compound, space group, theory, result
LiGeP2, I-42d, DFT-HSE06, volume of the conventional unit cell (Z = 4) 328.5 Å³
Zn3Bi2S2Cl8, C2/m, PBE+D3(BJ), volume of the conventional unit cell 709.5 Å³; number of atoms in the cell 30
Tl6TeS2, P31m, r2SCAN+rVV10, volume of the conventional unit cell (9 atoms) 276.3 Å³
NiCu2Al5, Pmm2, PET-OMat-S (machine-learned potential), volume of the conventional unit cell 111.8 Å³; number of atoms in the cell 8
MnCu3, P6_3/mmc, DFT-r2SCAN, volume of the conventional unit cell 97.36 Å³; number of atoms in the cell 8
BaTeS2, P4mm, DFT-PBEsol, volume of the conventional unit cell (Z = 1) 109.3 Å³
Zr2GeSi3N8, Pm, PW91, volume of the conventional unit cell 180.0 Å³; number of formula units Z 1; volume per atom 12.86 Å³
LaGeBr, P-3m1, r2SCAN+rVV10, volume of the conventional unit cell (6 atoms) 175.4 Å³
Ba2ZnB2O6, R-3m, WC, "volume of the conventional unit cell (hexagonal axes, 33 atoms) 405.9 Å³; volume per atom 12.30 Å³"
ReAlSi, Cmcm, DFT-r2SCAN, volume of the conventional unit cell (Z = 4) 161.4 Å³
TiRuAl2, P-6m2, PET-OMAD-S (machine-learned potential), volume of the conventional unit cell (Z = 1) 59.44 Å³; volume per atom 14.86 Å³
marcasite-type RuP2, Pnnm, vdW-DF-cx, volume of the conventional unit cell 86.58 Å³; number of formula units Z 2; volume per atom 14.43 Å³